Simulation summary

r²SCAN+rVV10 predicts that rhombohedral Ge₂InSbSe₅ [R3m, No. 160] (remark: doubtful: differences from other cells or methods may come from unequal k-meshes, smearings or other settings) has a Voigt–Reuss–Hill shear modulus of 16.46 GPa, an E_VRH of 42.70 GPa, a C11 of 79.90 GPa, a C12 of 34.93 GPa, a C13 of 20.79 GPa and a C33 of 35.97 GPa. r2SCAN predicts that triclinic Ca₂In₅Sn₅ [P1̄, No. 2] has a calcium electric field gradient (Vzz) of 0.83 ×10²¹ V/m², a quadrupole asymmetry parameter for calcium of 0.48, a magnitude of e²qQ/h at the Ca site of 0.821 MHz and a highest ν_NQR(Ca) of 0.172 MHz. r²SCAN + spin-orbit coupling predicts that conduction-band electrons in rhombohedral BiSiSe₃ [R3̄, No. 148] (remark: The undoped crystal's own electrons and holes change the coefficient by 10 μV/K or more up to 10¹⁸ per cm³ at 600 K and up to 10¹⁹ at 900 K, and the second set's often at heavier doping and lower temperature too. Those values hang on the gap, and on giving electrons and holes the same relaxation time. r2SCAN usually makes a gap too narrow. HSE06 gives these bands a gap of 0.72 eV) has a maximum PF/τ at 300 K of 5.6 ×10¹⁰ W/(m K² s), a maximum PF/τ at 600 K of 13 ×10¹⁰ W/(m K² s) and a maximum PF/τ at 900 K of 20 ×10¹⁰ W/(m K² s). r2SCAN predicts that orthorhombic Pd₆PtIn₂ [Fmmm, No. 69] has a total DOS at the Fermi energy calculated with SOC of 0.46 per eV per atom. r²SCAN+U predicts that a neutral Fe monovacancy (V_Fe) in Ruddlesden-Popper Sr₂FeO₄ (at the Fe-rich extreme) has an E_f of 6.57 eV. r²SCAN+D3(BJ) predicts that tetragonal Na₂Y₂SbCl₅ [I4/mmm, No. 139] (under 1 GPa) has an a-axis lattice constant of 5.770 Å, a c of 16.95 Å, a density ρ of 3.076 g cm⁻³, a mean NN distance of 2.729 Å and an average distance from the Y site to its 6 nearest neighbors of 2.792 Å. r2SCAN gives trigonal Y₂Au₆Al [P3̄m1, No. 164] a ħω_p of 4.95 eV, a √⟨v_F²⟩ of 7.07 ×10⁵ m/s, a product of electrical resistivity ρ and carrier mean free path λ of 15.3 ×10⁻¹⁶ Ω m², a minimum plasma frequency of 4.84 eV, a largest principal plasma frequency of 5.18 eV and an electrical resistivity times electron mean free path (ρ·λ) for transport along the best axis of 14.0 ×10⁻¹⁶ Ω m². DD-RSH-CAM predicts that a Cs self-interstitial (Csᵢ) in orthorhombic CsAsSe₂ [Pbca, No. 61] (remark: further charges may be stable) has a (0/+1) defect level above the top of the valence band of 1.76 eV and a (0/+1) defect level below the bottom of the conduction band of 0.74 eV.